According to r²SCAN, Ca2Ag3Ga2 (C2/m) has an optical reflectivity R at 450 nm of 62 %, an optical reflectivity R at 550 nm of 64 %, an optical reflectivity R at 633 nm of 68 % and an optical reflectivity R at 650 nm of 69 %.
At the r²SCAN shifted to the HSE06 gap level, ErSb2O4Cl (P4/mmm) (remark: 4f levels left out) shows a calculated onset–gap separation (E_onset − E_gap) of 0.74 eV, a direct-transition absorption onset at α = 10 × 10⁴ cm⁻¹ of 4.01 eV, a direct absorption coefficient at 589 nm of 0.00 per μm and a limiting efficiency of a 0.5-micrometre-thick solar cell based on the direct absorption spectrum of 7.5 %.
At the HSE06+SOC level, Al2SbAs (I-42d) shows a σ/τ at zero doping and T = 900 K of 0.00024 ×10¹⁸ per Ω m s.
At the r²SCAN level, ScIrB4 (Pbam) shows an average interband ε₂ between 800 and 2500 nm of 23.